Computed values

Fe(OH)F [Pnma]
functional: r2SCAN+U
volume of the conventional unit cell: 158.6 Å³
number of atoms in the cell: 16
volume per atom: 9.910 Å³

HfZr2PtSe8 [P1, triclinic]
functional: PET-OMat-S+D3(BJ) (machine-learned potential)
unit-cell volume (Z = 2): 559.3 Å³